According to r2SCAN meta-GGA, monoclinic ZnSiAsP (Cc) has a strongest infrared line wavenumber of 477 cm-1, an IR intensity of the most intense mode of 272 km/mol, an IR intensity summed over all modes of 1075 km/mol and a highest polar LO phonon frequency of 495 cm-1. According to r2SCAN meta-GGA, rhombohedral KSn$_{4}$(PO$_{4}$)$_{3}$ (R3c) has a strongest infrared line wavenumber of 988 cm-1, an IR intensity of the most intense mode of 3854 km/mol, an IR intensity summed over all modes of 17085 km/mol and a highest polar LO phonon frequency of 1114 cm-1. At the r²SCAN+U and HSE06 level, tetragonal Ba$_{2}$NiF$_{6}$ (I4/mmm) shows a strongest infrared line wavenumber of 210 cm-1, an IR intensity of the most intense mode of 758 km/mol, an IR intensity summed over all modes of 2014 km/mol and a highest polar LO phonon frequency of 521 cm-1. According to r²SCAN+rVV10 and HSE06, orthorhombic Ag(O$_{2}$)F (Cmcm) has a strongest infrared line wavenumber of 156 cm-1, an IR intensity of the most intense mode of 91.8 km/mol, an IR intensity summed over all modes of 327 km/mol and a highest polar LO phonon frequency of 1418 cm-1. At the r2SCAN meta-GGA level, orthorhombic Zn$_{7}$P$_{10}$ (Fdd2) shows a strongest infrared line wavenumber of 220 cm-1, an IR intensity of the most intense mode of 422 km/mol, an IR intensity summed over all modes of 3855 km/mol and a highest polar LO phonon frequency of 496 cm-1. At the r2SCAN meta-GGA level, YCu2InO4 (P-3m1) shows a strongest infrared line wavenumber of 351 cm-1, an IR intensity of the most intense mode of 2469 km/mol, an IR intensity summed over all modes of 4026 km/mol and a highest polar LO phonon frequency of 725 cm-1. According to r²SCAN and HSE06, tetragonal GdZnAsO (P4/nmm) has a strongest infrared line wavenumber of 335 cm-1, an IR intensity of the most intense mode of 1417 km/mol, an IR intensity summed over all modes of 3077 km/mol and a highest polar LO phonon frequency of 547 cm-1. At the r²SCAN+rVV10 and r²SCAN level, monoclinic TlErP$_{2}$Se$_{6}$ (P2$_{1}$) shows a strongest infrared line wavenumber of 426 cm-1, an IR intensity of the most intense mode of 321 km/mol, an IR intensity summed over all modes of 1756 km/mol and a highest polar LO phonon frequency of 509 cm-1. At the r²SCAN+rVV10 and r²SCAN level, monoclinic CsTaI$_{6}$ (C2/c) shows a strongest infrared line wavenumber of 147 cm-1, an IR intensity of the most intense mode of 370 km/mol, an IR intensity summed over all modes of 1354 km/mol and a highest polar LO phonon frequency of 179 cm-1. According to r²SCAN+U and HSE06, rhombohedral Sr$_{3}$Ni$_{2}$O$_{6}$ (R$\bar{3}$c) has a strongest infrared line wavenumber of 256 cm-1, an IR intensity of the most intense mode of 1288 km/mol, an IR intensity summed over all modes of 6155 km/mol and a highest polar LO phonon frequency of 623 cm-1. At the r2SCAN meta-GGA level, cubic spinel zinc germanate (Fd$\bar{3}$m) shows a strongest infrared line wavenumber of 635 cm-1, an IR intensity of the most intense mode of 2110 km/mol, an IR intensity summed over all modes of 4416 km/mol and a highest polar LO phonon frequency of 753 cm-1. According to r²SCAN and HSE06, Ca2NiN2 (I4/mmm) has a strongest infrared line wavenumber of 739 cm-1, an IR intensity of the most intense mode of 1987 km/mol, an IR intensity summed over all modes of 4312 km/mol and a highest polar LO phonon frequency of 859 cm-1. According to r²SCAN+rVV10 and HSE06, orthorhombic Cs$_{2}$CoSe$_{2}$ (Ibam) has a strongest infrared line wavenumber of 210 cm-1, an IR intensity of the most intense mode of 255 km/mol, an IR intensity summed over all modes of 521 km/mol and a highest polar LO phonon frequency of 246 cm-1. At the r2SCAN meta-GGA level, tetragonal Mg$_{2}$CdZnS$_{4}$ (I$\bar{4}$2m) shows a strongest infrared line wavenumber of 346 cm-1, an IR intensity of the most intense mode of 798 km/mol, an IR intensity summed over all modes of 2630 km/mol and a highest polar LO phonon frequency of 404 cm-1. According to r²SCAN+rVV10 and r²SCAN, orthorhombic Cu$_{3}$TaTe$_{2}$Se$_{2}$ (Cmm2) has a strongest infrared line wavenumber of 275 cm-1, an IR intensity of the most intense mode of 58.8 km/mol, an IR intensity summed over all modes of 156 km/mol and a highest polar LO phonon frequency of 279 cm-1. At the r²SCAN+rVV10 and r²SCAN level, orthorhombic YZnInTe$_{3}$ (Pnma) shows a strongest infrared line wavenumber of 129 cm-1, an IR intensity of the most intense mode of 409 km/mol, an IR intensity summed over all modes of 1344 km/mol and a highest polar LO phonon frequency of 207 cm-1. According to r²SCAN+rVV10 and r²SCAN, orthorhombic AgHgSI (Pmma) has a strongest infrared line wavenumber of 326 cm-1, an IR intensity of the most intense mode of 95.4 km/mol, an IR intensity summed over all modes of 399 km/mol and a highest polar LO phonon frequency of 344 cm-1. According to r2SCAN meta-GGA, orthorhombic Li$_{2}$CdSiO$_{4}$ (Pmn2$_{1}$) has a strongest infrared line wavenumber of 881 cm-1, an IR intensity of the most intense mode of 916 km/mol, an IR intensity summed over all modes of 4426 km/mol and a highest polar LO phonon frequency of 988 cm-1. At the r2SCAN meta-GGA level, La2ZnTi3O10 (I-4m2) shows a strongest infrared line wavenumber of 224 cm-1, an IR intensity of the most intense mode of 6061 km/mol, an IR intensity summed over all modes of 25572 km/mol and a highest polar LO phonon frequency of 842 cm-1. At the r²SCAN+U and HSE06 level, Zn2NiTeO6 (C2/c) shows a strongest infrared line wavenumber of 425 cm-1, an IR intensity of the most intense mode of 983 km/mol, an IR intensity summed over all modes of 5901 km/mol and a highest polar LO phonon frequency of 764 cm-1. At the r2SCAN meta-GGA level, orthorhombic MgZnF$_{4}$ (Pnc2) shows a strongest infrared line wavenumber of 431 cm-1, an IR intensity of the most intense mode of 311 km/mol, an IR intensity summed over all modes of 1496 km/mol and a highest polar LO phonon frequency of 580 cm-1. According to r2SCAN meta-GGA, triclinic Y$_{4}$Zr$_{3}$O$_{12}$ (P$\bar{1}$) has a strongest infrared line wavenumber of 340 cm-1, an IR intensity of the most intense mode of 2915 km/mol, an IR intensity summed over all modes of 20083 km/mol and a highest polar LO phonon frequency of 715 cm-1. According to r2SCAN meta-GGA, orthorhombic strontium orthoplumbate (Pbam) has a strongest infrared line wavenumber of 254 cm-1, an IR intensity of the most intense mode of 1464 km/mol, an IR intensity summed over all modes of 4218 km/mol and a highest polar LO phonon frequency of 557 cm-1. At the r²SCAN+U and HSE06 level, BaCo(SeO3)2 (Pnma) shows a strongest infrared line wavenumber of 703 cm-1, an IR intensity of the most intense mode of 1133 km/mol, an IR intensity summed over all modes of 4776 km/mol and a highest polar LO phonon frequency of 828 cm-1.